Simulation summary

BiTeSe3 (P2_1/m)
functional: r²SCAN + spin-orbit coupling
remark: The undoped crystal's own electrons and holes change the coefficient by 10 μV/K or more up to 10²¹ per cm³ at 300 K, up to 10²¹ at 600 K and up to 10²¹ at 900 K, and the second set's often at heavier doping and lower temperature too. Those values, of which some even have their sign reversed, hang on the overlap, and on giving electrons and holes the same relaxation time. r2SCAN can close a real gap. HSE06 gives these bands no gap
zero-doping Seebeck coefficient at room temperature in the third most conductive principal direction: -9 μV K⁻¹
zero-doping Seebeck coefficient at 600 K in the third most conductive principal direction: -18 μV K⁻¹
zero-doping Seebeck coefficient at 900 K in the third most conductive principal direction: -23 μV K⁻¹

Pt3Sb (I4/mmm)
functional: r²SCAN + spin-orbit coupling
remark: The undoped crystal's own electrons and holes change the coefficient by 10 μV/K or more up to 10²¹ per cm³ at 300 K, up to 10²¹ at 600 K and up to 10²¹ at 900 K, and the second set's often at heavier doping and lower temperature too. Those values, of which some even have their sign reversed, hang on the overlap, and on giving electrons and holes the same relaxation time. HSE06 gives these bands no gap
thermoelectric power of the undoped crystal at room temperature: -7 μV K⁻¹
thermoelectric power of the undoped crystal at 600 K: -8 μV K⁻¹
thermoelectric power of the undoped crystal at 900 K: -7 μV K⁻¹

ZnGaAlTe3Se (P1)
functional: r²SCAN + spin-orbit coupling
Seebeck coefficient S of the undoped material in its most conductive direction at 900 K: -48 μV K⁻¹
Seebeck coefficient S of the undoped material at 900 K along the axis of second-highest conductivity: -74 μV K⁻¹
zero-doping Seebeck coefficient at 900 K in the third most conductive principal direction: -389 μV K⁻¹

TaAs2 (C2/m)
functional: HSE06 + spin-orbit coupling
zero-doping Seebeck coefficient at room temperature in the third most conductive principal direction: 85 μV K⁻¹
zero-doping Seebeck coefficient at 600 K in the third most conductive principal direction: 53 μV K⁻¹
zero-doping Seebeck coefficient at 900 K in the third most conductive principal direction: 37 μV K⁻¹